Computed values

With r2SCAN, we obtain for TaNb<sub>2</sub>Co<sub>9</sub> [R-3m, #166] a conventional cell volume (hexagonal axes, 36 atoms) of 420.0 Å³.